Simulation summary

Task: estimate the r2SCAN+rVV10 result for C14H19NO (Pc).
Answer: mean Bader basin volume (C) 9.6 Å³, mean Bader basin volume (H) 6.4 Å³, mean Bader basin volume (O) 16.8 Å³ and mean Bader basin volume (N) 11.8 Å³